Simulation summary

formula & space group & system & theory & ε(+1/-1) − E$_v$ [eV] & E$_c$ − ε(+1/-1) [eV] \\
\hline
rhombohedral Ba$_2$Mg(BO$_3$)$_2$ & R-3m & H interstitial defect & HSE06 & 3.44 & 3.17 \\